Computed values

r²SCAN+rVV10 run on La6Ir2SeS3 [No. 12] finished: cell volume per atom = 26.6 Å3/atom
r²SCAN+D3(BJ) run on Hf4ZrS8Te2 [No. 12], two-dimensional structure, 1L nanosheet finished: cleavage energy E_cl = 0.25 J/m^2
r²SCAN run on Gd2ZnO4 [No. 12], (311) surface plane, Gd2ZnO-terminated, with 3 O beneath finished: occupied surface-state energy relative to the VBM = 0.14 eV, tensile surface stress τ averaged over in-plane directions = 0.4 N/m
r²SCAN run on Ni8IrS8 [No. 225] finished: elastic stiffness C11 = 229 GPa, elastic stiffness C12 = 91.6 GPa, elastic stiffness C44 = 54.9 GPa
r²SCAN run on Rh2PdZn9 [No. 123] finished: ρλ along the worst axis = 13.9 ×10⁻¹⁶ Ω m²
r²SCAN run on CaBiCuS3 [No. 11] finished: elastic stiffness C11 = 80.3 GPa, elastic stiffness C12 = 35.4 GPa, elastic stiffness C13 = 49.8 GPa, elastic stiffness C22 = 124 GPa, elastic stiffness C23 = 31.7 GPa, elastic stiffness C33 = 90.3 GPa
DD-RSH-CAM run on sinoite (Si2ON2), Rh atom occupying a Si lattice site finished: zero-phonon line energy E_ZPL for capture of an electron by the defect with charge 0 = 4.71 eV, lattice relaxation energy for electron capture by the 0 charge state = 1.08 eV, average vibrational quantum for electron capture by a centre of charge 0 = 93 meV, classical barrier for nonradiative electron capture in the 0 charge state = 3.06 eV, free-to-bound emission peak (radiative electron capture, initial q = 0) = 3.63 eV, 300 K emission peak width (FWHM) for capture of a CBM electron by the 0 charge state = 0.77 eV
r²SCAN run on Gd4Al4O11 [No. 6] finished: elastic stiffness C11 = 384 GPa, elastic stiffness C12 = 133 GPa, elastic stiffness C13 = 110 GPa, elastic stiffness C22 = 283 GPa, elastic stiffness C23 = 103 GPa, elastic stiffness C33 = 300 GPa
r²SCAN run on Mg3IrO6 [Ia-3] finished: site magnetic moment (max.) = 1.13 Bohr magnetons, μ_0M_s = 0.00 T, energy change from FM to the most stable non-FM ordering = -73 meV per magnetic atom
r²SCAN run on Er5O4(SeO3)2Cl3 [No. 12] finished: energy separation between the two highest valence bands = 0.00 eV
r²SCAN+rVV10 run on NbP(001)/GaAs(110) interface finished: closest atomic contact across the interface = 2.59 angstrom
r²SCAN run on glassy Al0.4O0.6, Ba atom occupying an Al site, averaged over sites (remark: the same calculation in HSE06 failed its lab check; a learned potential made the glass) finished: ε(0/-) − E_v = 0.39 eV